First-principles data

Nb0.375Zr0.625O2 (P21/c), randomly substituted solid solution / r²SCAN / average Zr–O bond length: 2.16 Å / average Nb–O bond length: 2.12 Å
cubic Rb2AgScF6 (Fm-3m) / r²SCAN / ΔHf: -3.20 eV/atom
Ta3SeIBr6 (P3m1) / r2SCAN+rVV10 / calculated smallest direct gap including spin–orbit coupling (SOC): 0.95 eV
trigonal Ta2TiSi3C6 (P3m1), +3.6% shear, axes [0001] and [11-20] / GGA-PBEsol / density of states N(E) averaged over approximately EF ± 0.4 eV: 0.310 states/eV per atom / ΔE vs. the undeformed cell: 2.155 meV/atom / shearing stress (τ): 1.540 GPa
cubic Ba2CuTaO6 (Fm-3m) / r²SCAN / bulk modulus: 152 GPa
triclinic C14H16Sb2S6 (P-1), P = 4 GPa / HSE06+D3(BJ) / calculated VBM–CBM gap: 0.97 eV
tetragonal Mg3Pd4Zn (I4/mmm) / r²SCAN / (ρλ)_max (worst transport axis): 17.7 ×10⁻¹⁶ Ω m²
monoclinic NiRu2 (C2/c) / r²SCAN / Ni–Ru nearest-neighbor distance: 2.56 Å
triclinic AgSbI (P-1) / r2SCAN+rVV10 / calculated energy band gap of an isolated layer: 1.06 eV / calculated lowest single-layer direct bandgap: 1.44 eV / calculated single-layer band gap including spin-orbit interaction: 0.96 eV
tetragonal BaIn2O2 (I41/amd) / GGA-PBEsol / lowest optical phonon frequency at Γ (imaginary shown as negative): -281.3 1/cm
tetragonal CaLa9Y2 (P4/mmm) / r²SCAN / bulk modulus: 25 GPa
cubic Ti3AlC (Pm-3m), germanium replacing titanium, 1-in-24 replacement / r2SCAN+SOC / substitution energy: 3.13 eV